Calculated properties

r²SCAN gives Cd₅ZnSeS₃Te₂ in Cm a unit cell volume (24 atoms) of 671.1 Å³ and a volume per atom of 27.96 Å³. PBEsol gives Mg₆S₅Se in P3m1 a unit cell volume of 277.0 Å³ and a number of atoms in the cell of 12.